Calculations on orthorhombic Ag5 Cu1 La4 Pt2 in Fmm2 with HISS yield a volume of the unit cell of 1164 Å³, a number of atoms in the cell of 48 and a volume per atom of 24.24 Å³.

Calculations on tetragonal Ba2 Gd1 Ge16 Ru4 in I4/mmm with PBE+U yield a unit cell volume of 967.8 Å³, a number of formula units Z of 2 and a volume per atom of 21.04 Å³.

With r2SCAN+U, we obtain for tetragonal Fe2 I2 O5 Sr3 in I4/mmm a volume of the unit cell of 458.9 Å³ and a number of formula units Z of 2.

Calculations on orthorhombic Hf1 O4 Ti1 in Pmn2_1 with MACE-MPA-0 (machine-learned potential) yield a volume of the unit cell (12 atoms) of 157.1 Å³.